Calculated properties

r2SCAN+D3(BJ) predicts that Cs2O [R-3m] has a unit cell volume (hexagonal axes) of 598.0 Å³ and a number of formula units Z of 6.
DFT-r2SCAN gives Bi2LaLi2K [P-3m1, No. 164] a unit cell volume of 184.5 Å³ and a number of atoms in the cell of 6.